We ran PBEsol on anticotunnite Li2O ([001] axis strained uniaxially by +0.75%) and found that its strain energy is 0.074 meV per atom and its applied uniaxial stress (σ > 0 for tension) is 1.011 GPa.
When CdPbGeO4 (Pmc21) is calculated with r²SCAN, the unit-cell edge length a is 3.295 Å, the b-axis length is 9.926 Å, the cell length c is 5.979 Å, the density ρ is 7.747 g/cc and the mean nearest-neighbour distance is 2.089 Å.
We ran HSE06+D3 on NaInP2Se3S3 (P1) and found that its density ρ is 3.631 g/cc, its mean nearest-neighbour distance is 2.215 Å, its unit-cell edge length a is 6.372 Å, its b-axis length is 6.415 Å, its cell length c is 7.103 Å and its average of the 6 shortest interatomic distances from the In site is 2.713 Å.
When LiLaHf2N4 (Cmcm) is calculated with r²SCAN, the shortest Li–N bond length is 1.89 Å, the shortest Hf–N bond length is 2.15 Å and the shortest La–N bond length is 2.47 Å.
We ran r²SCAN on Bi2Cu2HfO4S2 (I4/mmm) and found that its 6s orbital population per Bi atom (occupied states) is 1.8, its normalized first moment of the occupied Bi 6s projected density of states about the VBM is -10.11 eV, its 6p orbital population per Bi atom (occupied states) is 1.4, its normalized first moment of the occupied Bi 6p projected density of states about the VBM is -5.45 eV, its 3d orbital population per Cu atom (occupied states) is 9.8 and its normalized first moment of the occupied Cu 3d projected density of states about the VBM is -2.17 eV.
We ran r2SCAN with HSE06 band edges on O vacancy in BaHfSi3O9 (P-6c2) (site 6k at 0.42 0.28 0.25, in the growth that favours it most) and found that its defect formation energy at mid-gap is 1.21 eV.
We ran LDA on the (100) Ti2VC3 surface (I4/mmm) (film 9.0 angstroms in thickness) and found that its DOS near EF (about ±0.2 eV) is 0.461 states/eV per atom.
We ran r2SCAN+D3(BJ)-ATM on Mg2SiO4 (I-42d) (at 6 GPa) and found that its lowest optical-branch frequency at the BZ center (negative for an imaginary mode) is 169.2 cm-1, its mean clamped-ion dielectric constant is 2.692, its mean long-wavelength refractive index is 1.641 and its birefringence n∥ − n⊥ relative to the optic axis is -0.021. In the lab, Mg2SiO4 (forsterite, Pnma) at ambient pressure shows a size of the birefringence of 0.035 (at 589 nm, gamma minus alpha). In the lab, Mg2SiO4 (olivine) at ambient pressure shows a refractive index of 1.651 (at 589 nm, mean index).